Calculated properties

TaMn2 (P63/mmc), transition: Néel by r2SCAN meta-GGA => energy cost of spin disorder 110 meV per spin, retention of local moment size upon spin disordering 93 %, change in pressure from ordered to disordered local moments -2.7 GPa